| Formula | Space group | Method | Remark | Result |
|---|---|---|---|---|
| Ga6Al4AsN3P6 | C2, #5 | r2SCAN meta-GGA | - | cell volume (40 atoms) 687.4 Å³ |
| Au7Ge | Fm-3m | r2SCAN+rVV10 | - | cell volume 554.8 Å³; number of atoms in the cell 32; volume per atom 17.34 Å³ |
| Y4ZrN4F2 | P-3m1, #164 | r2SCAN+rVV10 | - | cell volume (11 atoms) 150.8 Å³; volume per atom 13.71 Å³ |
| SrCa2O3 | Immm, #71 | r2SCAN meta-GGA | - | cell volume (Z = 2) 189.7 Å³ |
| C6H14N4O4S2 | P-1, #2 | r2SCAN+D3(BJ)-ATM | - | cell volume 303.8 Å³; number of atoms in the cell 30 |
| Rb2AuP | Cmcm, #63 | r2SCAN+rVV10 | - | cell volume 484.0 Å³; number of atoms in the cell 16 |
| Ta2Mo3Co3 | Amm2, #38 | DFT (PBE) | - | cell volume 232.9 Å³; number of formula units Z 2 |
| CaMn2Sb2 | P-3m1 | PET-OMat-S (machine-learned potential) | not the ground state; doubtful: it relaxed to a cell whose proportions differ from the given one's by over 8% | cell volume 133.7 Å³; number of formula units Z 1 |
| Cu2Co3O4 | Pc, #7 | r2SCAN+U | - | cell volume (Z = 2) 213.7 Å³ |
| La2CuAuSe4 | P21212 | r2SCAN+rVV10 | - | cell volume 387.4 Å³; number of formula units Z 2 |
| Ca2Pt6GeP | Pmmn | r2SCAN meta-GGA | - | cell volume (20 atoms) 380.4 Å³; volume per atom 19.02 Å³ |
| NiRhPd4 | C2/m, #12 | r2SCAN meta-GGA | - | cell volume 171.0 Å³; number of atoms in the cell 12 |
| BaCdSi | P63/mmc | r2SCAN meta-GGA | - | cell volume 179.3 Å³; number of formula units Z 2 |
| BrCl3O | P21 | rev-vdW-DF2 | - | cell volume 258.4 Å³; number of formula units Z 2 |
| TaWMo3 | Cm, #8 | r2SCAN meta-GGA | - | cell volume (10 atoms) 161.5 Å³ |
| CaCu2O2 | I41/amd, #141 | DFT (PBE) | - | cell volume (20 atoms) 270.9 Å³; volume per atom 13.54 Å³ |
| AuCu2VSe4 | P-42m, #111 | DFT (PBEsol) | - | cell volume (Z = 1) 180.5 Å³ |
| Ni3S | C2/m, #12 | DFT (PBEsol) | - | cell volume (Z = 4) 183.0 Å³ |
| Ba2Sr2HfNbTi2O12 | P-4m2, #115 | MACE-MPA-0 (machine-learned potential) | - | cell volume 271.3 Å³; number of formula units Z 1 |
| K2Se3 (potassium triselenide) | Pnma, #62 | HSE06 hybrid DFT | - | cell volume 636.8 Å³; number of formula units Z 4 |
| Li3NbO4 (lithium orthoniobate) | P2/c, #13 | r2SCAN meta-GGA | - | cell volume 148.5 Å³; number of formula units Z 2 |
| MgCdZn2Se4 | I-42m, #121 | DFT (PBEsol) | - | cell volume (16 atoms) 395.0 Å³; volume per atom 24.69 Å³ |
| Ag6Cu | Fmmm | r2SCAN meta-GGA | - | cell volume 461.4 Å³; number of atoms in the cell 28 |
| AlSiS3 | P-31m | DFT-LDA | - | cell volume 187.9 Å³; number of atoms in the cell 10 |